Simulation summary

CaNi4Si4 (I4/m) / r2SCAN meta-GGA / absorption of a small sphere in water (400 to 700 nm): 12 μm²/μm³ / absorption of a small sphere in water (700 to 1350 nm): 2.8 μm²/μm³
orthorhombic SrCaAg₃ (Cmcm) / r2SCAN meta-GGA / volume: 26.8 Å³/atom
monoclinic Mn₃AlTe₆ (Pm) / HSE06 hybrid DFT / computed band gap: 0.00 eV
tetragonal Mg₂RhH₅ (P4/nmm) / r2SCAN meta-GGA / hole mass (in the ab plane): 2.7 m_e / hole mass (along c): 2.5 m_e
orthorhombic Fe₃Al₂(100) (Fdd2), t_film = 6.4 Å / DFT (PBEsol) (remark: doubtful: the cells may differ in a second way, such as a distortion that only some of them made, so their differences needn't come from the stated change) / density of states within about 0.2 eV of the Fermi level: 1.015 states/eV per atom / spin polarisation near the Fermi level: -36.47 % / largest spin moment on one atom: 2.151 μB
orthorhombic ScWSi (Pnma) / r2SCAN meta-GGA / field gradient Vzz (Sc): 1.27 ×10²¹ V/m² / field gradient's asymmetry (Sc): 0.41 / quadrupole coupling size (Sc): 6.75 MHz / highest NQR line (Sc): 1.42 MHz / field gradient Vzz (W): 14.4 ×10²¹ V/m² / field gradient's asymmetry (W): 0.95
GaCr2O6 (P42/mnm) / HSE06 hybrid DFT / sizes of the largest moments within atomic spheres (Cr): 1.64 μB / sizes of the largest moments within atomic spheres (O): 0.23 μB
La4PdSe2S (P2/m) / r2SCAN+rVV10 / mean Bader charge (La): 1.55 e / mean Bader charge (Pd): -1.73 e / mean Bader charge (Se): -1.46 e / mean Bader charge (S): -1.55 e
Cd2GeSiP4 (I-4), neutral Si vacancy, Si-rich / r2SCAN meta-GGA (remark: ends as P on Si's site beside a vacancy of P) / change of net moment: 0.0 μB
orthorhombic CdHg₂STe₂(100) (Imm2), t_film = 8.9 Å / HISS+SOC / computed band gap: 1.37 eV
rhombohedral CaRuF₆ (R-3) / r2SCAN meta-GGA (remark: without LO-TO splitting) / highest zone-center phonon: 625 cm-1
monoclinic K₂Sr₂USe₆ (C2/m) / r2SCAN+rVV10 / mean Bader charge (K): 0.81 e / mean Bader charge (Sr): 1.50 e / mean Bader charge (U): 2.03 e / mean Bader charge (Se): -1.11 e